{"compound": "tetragonal LaIrSi", "space_group": "P4/nmm, No. 129", "method": "PBE", "cell volume V [Å³]": 131.3, "number of atoms in the cell": 6}
{"compound": "orthorhombic Dy₃AsS₂", "space_group": "Immm, No. 71", "method": "r2SCAN", "volume of the unit cell [Å³]": 264.8, "number of formula units Z": 2, "volume per atom [Å³]": 22.07}
{"compound": "orthorhombic ordered PbSe₀.₄S₀.₄Te₀.₂", "space_group": "Immm, No. 71", "method": "PET-OMat-S (machine-learned potential)", "unit cell volume [Å³]": 598.9, "number of atoms in the cell": 20, "volume per atom [Å³]": 29.95}
{"compound": "Sc3SiSe", "space_group": "P21/m", "method": "PET-MAD-S 1.6 (machine-learned potential)", "unit cell volume (10 atoms) [Å³]": 219.3}